Simulation summary

crystal & symmetry & case & theory & electronic specific-heat coefficient γ [mJ/(mol K²)] \\
\hline
CoNi12Li3 & P4/mmm & - & PBEsol+DMFT & 222.1 \\
MgTaCo₄Ga₂ & No. 123 & uniaxial [110] strain of +2.25% & PBEsol+DMFT & 25.288 \\
TiCoIrSn & I-4m2 & - & PBEsol+DMFT & 8.260 \\
NiSeS & No. 198 & (001) surface, 5.7 Å thick & PBEsol+DMFT & 33.66 \\
Nb₂Si₂CGe₃ & No. 35 & cell parameters taken from Pb₂Si₂CGe₃ & PBEsol+DMFT & 19.064 \\
Ti₂SeO & No. 189 & - & PBEsol+DMFT & 1.020 \\
VS & No. 8 & - & PBEsol+DMFT & 2.638 \\
Co₂Pt₃Ni₂ & No. 160 & - & PBEsol+DMFT & 132.16 \\
TiMo₅ & No. 65 & - & PBEsol+DMFT & 6.864 \\
Hf₂FeIr & No. 123 & - & PBEsol+DMFT & 22.820 \\
TiZrTaSe₆ & No. 156 & biaxially strained by -1.5% in the (0001) plane & PBEsol+DMFT & 7.542 \\
NbSn₂PtTe₈ & No. 156 & - & PBEsol+DMFT & 22.02 \\